DFT results

At the DFT-HSE06 level, CaPdRuGe$_{2}$ (I$\bar{4}$m2, #119) shows a volume of the conventional unit cell of 180.8 Å³ and a number of formula units Z of 2.
At the DFT-r2SCAN level, Th3Ir2Ga2 (Immm) shows a volume of the conventional unit cell of 324.5 Å³ and a number of formula units Z of 2.